First-principles data

Task: estimate the r²SCAN result for a film of Zr on Si(111).
Answer: interface energy E_int -1.34 J m-2

Task: estimate the r²SCAN result for a film of VSi2 on Si(100), with segregated Ga.
Answer: interface energy E_int 1.67 J m-2

Task: estimate the r²SCAN result for NbC on GaN(000-1).
Answer: interface energy E_int -0.13 J m-2

Task: estimate the r²SCAN result for a film of Cr3Ge on InAs(100).
Answer: interface energy E_int 1.41 J m-2

Q: What does r²SCAN give for a film of Er3Si5 on AlGaN2(0001)?
A: The interface energy E_int is 0.46 J m-2.

Q: What does r²SCAN give for RhSi on CdTe(001)?
A: The interface energy E_int is 1.16 J m-2.

Task: estimate the r²SCAN result for TiSi2 on Si(111), with segregated Te.
Answer: interface energy E_int 1.36 J m-2

Task: estimate the r²SCAN result for a film of Cd on ZnTe(110).
Answer: interface energy E_int 0.15 J m-2